Calculated properties

Ru2SiO4 (space group Fd-3m, No. 227)
functional: r2SCANh
cell volume (56 atoms): 571.8 Å³

half-Heusler TiIrAs (space group F-43m, No. 216)
functional: HSE06
cell volume (Z = 4): 202.6 Å³

CdHgSSe (space group P3m1, No. 156)
functional: PBEsol
cell volume (4 atoms): 107.5 Å³
volume per atom: 26.87 Å³

MoSe3 (space group Imma)
functional: r²SCAN
cell volume: 366.7 Å³
number of formula units Z: 4
volume per atom: 22.92 Å³

GaBAl3N5 (space group Cm, No. 8)
functional: PET-OMat-S (machine-learned potential)
cell volume (20 atoms): 197.4 Å³

BaErAuSe3 (space group Cmcm)
functional: r2SCAN+rVV10
cell volume (24 atoms): 624.0 Å³

wurtzite mercury(II) telluride (space group P6_3mc, No. 186)
functional: Stillinger-Weber (force field)
cell volume (4 atoms): 134.8 Å³

gallium aluminum oxide GaAlO3 (space group R-3, No. 148)
functional: r²SCAN
cell volume (hexagonal axes, 30 atoms): 271.8 Å³
volume per atom: 9.059 Å³

sodium scandium chloride Na3ScCl6 (space group R3, No. 146)
functional: PET-OMat-S (machine-learned potential)
cell volume (hexagonal axes): 768.6 Å³
number of formula units Z: 3

InTeF7 (space group P-1, No. 2)
functional: r2SCAN+rVV10
cell volume: 297.9 Å³
number of formula units Z: 2
volume per atom: 16.55 Å³

barium calcium tantalum oxide Ba2CaTaO6 (space group C2/m, No. 12)
functional: r2SCAN+D3(BJ)-ATM
cell volume: 305.1 Å³
number of formula units Z: 2

Li4ICl3 (space group Pm-3m)
functional: PBE
cell volume: 160.5 Å³
number of formula units Z: 1
volume per atom: 20.06 Å³

intermetallic Hf3Fe2Pd (space group P4/mmm, No. 123)
functional: r²SCAN
cell volume (6 atoms): 99.30 Å³
volume per atom: 16.55 Å³

BaAgSeF (space group P4/nmm, No. 129)
functional: HSE06
cell volume: 181.1 Å³
number of formula units Z: 2
volume per atom: 22.64 Å³

TlPb3Te3I (space group Pm-3m)
functional: r2SCAN+rVV10
cell volume: 280.2 Å³
number of atoms in the cell: 8

Au5HBr4 (space group I4/mmm, No. 139)
functional: PBE+D3(BJ)
cell volume: 533.5 Å³
number of formula units Z: 2

BeO (space group Fm-3m)
functional: LAK
cell volume: 48.06 Å³
number of formula units Z: 4

intermetallic La3Pd7Ga4 (space group C2/m, No. 12)
functional: r²SCAN
cell volume: 539.0 Å³
number of atoms in the cell: 28

ZnSnP2 (space group P-4m2)
functional: r2SCAN+SOC
cell volume (Z = 1): 90.29 Å³

calcite-type nitrate of soda
functional: PBE
cell volume (hexagonal axes): 393.3 Å³
number of atoms in the cell: 30
volume per atom: 13.11 Å³

AgAsBr4 (space group C2/c, No. 15)
functional: r2SCAN+rVV10
cell volume: 673.0 Å³
number of formula units Z: 4

manganese molybdenum fluoride Mn2MoF7 (space group C2, No. 5)
functional: r2SCAN+U
cell volume (Z = 4): 552.8 Å³

cadmium mercury selenide Cd2HgSe3 (space group P-4m2, No. 115)
functional: PBEsol
cell volume: 340.4 Å³
number of formula units Z: 2
volume per atom: 28.36 Å³

intermetallic Mn2Ga3 (space group P4/m, No. 83)
functional: r²SCAN
cell volume: 144.2 Å³
number of formula units Z: 2
volume per atom: 14.42 Å³